Simulation summary

| compound | space group | theory | max. AM spin splitting [eV] | mean altermagnetic spin-splitting energy ⟨ΔE⟩ [eV] | energy of the lowest non-altermagnetic order relative to the lowest altermagnetic order [meV per magnetic atom] |
|---|---|---|---|---|---|
| VO2 | Cmcm | r2SCAN+U | 0.05 | 0.011 | 0.4 |
| KNiMoO4F | C2/c | r2SCAN | 0.18 | 0.025 | 1.2 |